Crystal & Space group & Case & Method & Remark & Result \\
\hline
Fe(PO4)F & C2/c & at 300 K & r2SCAN+U & - & frequency at which the normalised accumulated lattice thermal conductivity for 100 nm crystallites reaches 50% 82 1/cm; frequency at which the normalised accumulated lattice thermal conductivity for 100 nm crystallites reaches 90% 281 1/cm \\
monoclinic Sn$_{2}$ZrCl$_{8}$ & C2/m, monoclinic & - & r2SCAN+rVV10 & - & formation enthalpy -1.61 eV atom⁻¹ \\
cubic RuRh & Pm-3m, cubic & - & HSE12 & doubtful & cell volume per atom 15.3 Å3/atom \\
K2RuBr6 & Fm-3m & - & LDA & - & electronic DOS in a window of about ±0.4 eV centered on the Fermi energy 0.546 states/eV per atom; spin polarization P close to the Fermi level -55.79 %; largest atomic spin magnetic moment 1.377 Bohr magnetons \\
trigonal AlSiAsS & P3m1, trigonal & - & r2SCAN+rVV10 and r2SCAN & - & piezoelectric stress coefficient e$_{33}$ maximized over crystal orientation 0.10 C/m²; effective d$_{33}$ along the optimum direction 4.0 pC/N; largest shear piezoelectric modulus d 6.2 pC/N; unsigned hydrostatic piezo coefficient d$_{h}$ 3.3 pC/N; maximum longitudinal piezoelectric voltage coefficient 81.6 mV m/N; largest squared thickness coupling factor 0.8 % \\
Sr3Al2Si2 & Immm & - & r²SCAN & - & L* 71; colour parameter a* -2; CIELAB b* (+ yellow, − blue) 1; CIELAB chroma C* 2 \\
SiGe(001) covered by TaPd$_{3}$ & - & - & r2SCAN with HSE06 band edges & this method failed its lab check & electron Schottky barrier 0.64 eV; hole Schottky barrier 0.39 eV \\
rhombohedral GaPd$_{2}$RhSc$_{4}$ & R-3m, rhombohedral & Cu at the Pd position, 1/8 substitution & LDA & - & electronic DOS in a window of about ±0.4 eV centered on the Fermi energy 0.653 states/eV per atom \\